Crystal, Symmetry, Case, experiment, Theory, Remark, Result
1T-HfS2, -, -, -, r2SCAN+rVV10 and r2SCAN, -, electron Frohlich coupling 1.56; electron polaron binding 56 meV; electron polaron mass 0.92 m_e; hole Frohlich coupling 1.84; hole polaron binding 69 meV; mean longitudinal polar phonon 36 meV
monoclinic InAl2As3, Cc, "silicon-for-aluminum substitution (Si_{Al}), site 4a at 0.0 0.42 1", -, DD-RSH-CAM, further charges may be stable, transition level above valence band (+1/-1) 2.16 eV; transition level below conduction band (+1/-1) 0.01 eV
tetragonal Pd6NiBi, P4/mmm, -2% uniaxial strain along [001], -, PBEsol, -, volume 15 Å³ per atom
Cu10Sn3, P63/m, -, "Cu10Sn3 (ζ-bronze, P63): density 8.95 g/cm³ (directly measured density)", r2SCAN, -, density 9.15 g/cm³; energy above competing phases 30 meV/atom; cohesive energy 3.71 eV/atom; states at Fermi level 0.22 per eV per atom
rhombohedral PtPd3, R-3m, -, -, PBEsol, -, density of states within about 0.2 eV of the Fermi level 2.032 states/eV per atom; mean Fermi velocity 3.048 10⁵ m/s
monoclinic LaCu16Zn8Ge7S31Br, Cm, -, -, B3LYP, -, theoretical band gap 1.6 eV
GaCrTe3, Pnma, -, -, r2SCAN+rVV10, -, mean Bader basin volume (Ga) 17.4 Å³; mean Bader basin volume (Cr) 12.5 Å³; mean Bader basin volume (Te) 39.1 Å³
monoclinic K5TlCl6, C2/m, -, -, r2SCAN+rVV10, -, theoretical least direct gap 4.90 eV; theoretical band gap with spin-orbit coupling 4.52 eV
orthorhombic ordered Zn0.25Cd0.75Se0.5Te0.5, Amm2, -, -, r2SCAN, -, theoretical band gap 0.9 eV
M-YTaO4, C2/c, n-type conduction, -, HSE06 + SOC, -, Seebeck coefficient at 300 K (doping 1e+18 per cm³) -629 μV/K; Seebeck coefficient at 300 K (doping 1e+19 per cm³) -432 μV/K; Seebeck coefficient at 300 K (doping 1e+20 per cm³) -243 μV/K; Seebeck coefficient at 300 K (doping 1e+21 per cm³) -86 μV/K
Ba3ZnO4, R-3c, -, -, r2SCAN, -, electronic permittivity 3.98; ionic permittivity 19.0; refractive index 1.99; birefringence 0.037; reflectance below the gap 0.110; electronic polarisability 17.7 Å³ per formula unit
monoclinic AgZrO(PO4), C2/c, -, -, r2SCAN, -, electron mass (along b) 0.45 m_e; electron mass (at 3° from a) 0.63 m_e; electron mass (at 3° from the normal to the ab plane) 0.68 m_e
C10H10Br2N2O3, P-1, -, -, r2SCAN+rVV10, -, energy above hull 294 meV/atom; cohesive energy 4.75 eV/atom; density 2.10 g/cm³
cubic NbRhSb, F-43m, (331) facet, -, r2SCAN, -, surface energy 1.2 J/m²
orthorhombic FeAlTiO5, Cmc2_1, at 300 K, -, r2SCAN+U, -, median free path (heat carriers) 81 nm; median speed (heat carriers) 4.4 km/s; median lifetime (heat carriers) 14 ps
orthorhombic ordered Mg0.25Zn0.75O, Pmn2_1, "magnesium antisite on the zinc site (Mg_{Zn}), site 4b at 0.25 0.33 0.5, in the growth that favours it most", -, r2SCAN with HSE06 band edges, -, formation energy with Fermi level at valence band top (charge 0) 0.12 eV
triclinic C7H9FN2O2, P-1, -, -, r2SCAN+rVV10, -, hole mass (at 30° from [1−10]) 8.1 m_e; hole mass (at 6° from [110]) 10 m_e
monoclinic CuAg2C3N3S3, Cm, +3.6% biaxial strain in the (001) plane, -, PBEsol, -, lowest optical phonon at the zone centre (negative if imaginary) 38.40 cm⁻¹; mean electronic relative permittivity 4.017; long-wavelength refractive index (mean over directions) 2.004
tetragonal PdPtBi4, P4/mmm, -, -, r2SCAN+rVV10, -, plasma frequency 5.61 eV; rms Fermi velocity 9.44 ×10⁵ m/s; resistivity times mean free path 15.6 ×10⁻¹⁶ Ω m²; lowest plasma frequency 5.47 eV; highest plasma frequency 5.67 eV; resistivity times mean free path along best axis 15.5 ×10⁻¹⁶ Ω m²
MgCo2In, P4/mmm, -, -, RPA@r2SCAN, doubtful: it includes the strain energy of another functional's geometry, formation energy 0.1 eV per atom
tetragonal LaMgSi2, I4_1/amd, "(101) facet, terminated by La over Mg, La and Si", -, r2SCAN, -, tensile surface stress averaged over directions 0.8 N/m
Ag2AuSiS4, I-42m, -, -, r2SCAN, -, states at the Fermi level 0.74 per eV per atom
Fe(110) on Li3PO4(110) (lithiophosphate structure), -, -, -, r2SCAN+rVV10, -, spacing 2.11 Å
tetragonal ZnAl2Te4, I-4, "silicon-for-aluminum substitution (Si_{Al}), site 2c at 0 0.5 0.25", -, DD-RSH-CAM, -, transition level above valence band (+1/0) 1.84 eV; transition level below conduction band (+1/0) 0.86 eV; transition level above valence band (0/-1) 1.98 eV; transition level below conduction band (0/-1) 0.72 eV
rhombohedral SrAuZnGa, R3m, -, -, MACE-MPA-0 (machine-learned potential), -, volume 24 Å³ per atom
monoclinic Rb2TeS4, C2/m, -, -, r2SCAN+rVV10, -, mean Bader basin volume (Rb) 26.9 Å³; mean Bader basin volume (Te) 33.4 Å³; mean Bader basin volume (S) 28.6 Å³
orthorhombic Sr3MgAl, Cmcm, -, -, r2SCAN, -, resistivity times mean free path along worst axis 36.9 ×10⁻¹⁶ Ω m²
trigonal BaSr2Te3, P-3m1, holes, -, HSE06 + SOC, -, highest power factor over relaxation time (300 K) 5.4 ×10¹⁰ W/(m K² s); highest power factor over relaxation time (600 K) 14 ×10¹⁰ W/(m K² s)
Cd4Te3Se, P-43m, -, -, PBEsol+D3, -, theoretical smallest direct gap 0.472 eV
cubic HfPd, Pm-3m, -, -, r2SCAN, has imaginary modes, most imaginary phonon frequency -46 cm-1; highest phonon frequency 154 cm-1
monoclinic Au7Ag2In2, C2/m, "(110) facet, 18.6 Å film", -, BLYP, -, density of states within about 0.2 eV of the Fermi level 0.284 states/eV per atom
tetragonal SrPt2InGe, P4/nmm, -, -, r2SCAN, -, unscreened plasma energy of free electrons 5.00 eV; least unscreened plasma energy over polarisations 4.44 eV; lowest plasmon 13.29 eV; plasmonic quality −ε1/ε2 at 633 nm 0.82; sunlight absorbed by an opaque piece 35 %; daylight through a 10 nm film 42 %